Calculated properties

| compound | space group | functional | result |
|---|---|---|---|
| CsCl-type BiTh | - | r²SCAN+D3(BJ)-ATM | unit cell volume (2 atoms) 60.32 Å³ |
| NbNi3Si4 | R3 | PBEsol | cell volume V (hexagonal axes, Z = 3) 299.9 Å³ |
| Ca15O32Pd | #139 | r²SCAN | cell volume 1156 Å³; number of atoms in the cell 96; volume per atom 12.04 Å³ |
| AlGa4InSb6 | #156 | HSE06 | unit cell volume 360.1 Å³; number of formula units Z 1 |